{"compound": "InMo3O3", "space_group": "No. 12", "method": "r²SCAN", "total spin moment [μB per formula unit]": 0.00}
{"compound": "Lu3H2O3I", "space_group": "No. 160", "method": "r2SCAN+D3", "total spin moment [μB per formula unit]": 0.00}
{"compound": "Ta3Sb5O15", "space_group": "No. 30", "method": "r2SCAN+rVV10", "total spin moment [μB per formula unit]": 0.00}
{"compound": "MnGaO3", "space_group": "No. 194", "method": "HSE06", "remark": "another spin order may be lower", "total spin moment [μB per formula unit]": 4.0}
{"compound": "SrInVO4", "space_group": "Pnma", "method": "r²SCAN", "remark": "another spin order may be lower", "total spin moment [μB per formula unit]": 2.00}
{"compound": "Ca2TiVO6", "space_group": "P4/mmm", "method": "HSE06", "remark": "doubtful; another spin order may be lower", "total spin moment [μB per formula unit]": 1.0}
{"compound": "SrHgRuO5", "space_group": "No. 176", "method": "r²SCAN", "total spin moment [μB per formula unit]": 0.00}
{"compound": "CsRbCaSi4", "space_group": "P21/m", "method": "r²SCAN", "total spin moment [μB per formula unit]": 0.00}
{"compound": "Fe7O10", "space_group": "Cm", "method": "r2SCAN+U", "total spin moment [μB per formula unit]": 0.00}
{"compound": "Ba2CaIrO6", "space_group": "No. 225", "method": "r²SCAN", "total spin moment [μB per formula unit]": 0.00}
{"compound": "BaAlSiH", "space_group": "No. 31", "method": "r2SCANh", "total spin moment [μB per formula unit]": 0.00}
{"compound": "MgZn2-type ScOs2", "method": "r2SCAN+D3", "total spin moment [μB per formula unit]": 0.00}